First-principles data

BAsSe3 (space group C2/m) / DD-r²SCANH with spin-orbit coupling / smallest vertical gap relative to the band gap Eg, both from DD-r2SCANH: 0.24 eV
Rb2Cu2ZrS4 (space group C2/m) / DD-r²SCANH with spin-orbit coupling / smallest vertical gap relative to the band gap Eg, both from DD-r2SCANH: 0.00 eV
orthorhombic Y₂TiO₅ (space group Pnma, No. 62) / DD-r²SCANH with spin-orbit coupling / smallest vertical gap relative to the band gap Eg, both from DD-r2SCANH: 0.13 eV